Calculations on Cl replacing Se (Cl_Se) in GaAgP₂Se₆ (P3̄1c) (in the growth that favours it most) with r2SCAN+rVV10 with HSE06 band edges (remark: further charges may be stable) yield a defect formation energy at mid-gap of 0.84 eV.
With DFT (r2SCAN), we obtain for TaNbC2 (R3m) a solar energy absorption of an opaque layer of 45 %, a T_vis of a 10 nm film of 16 %, a width of the hyperbolic region of 0.00 eV and an average interband contribution to Im(ε) in the 800–2500 nm range of 19.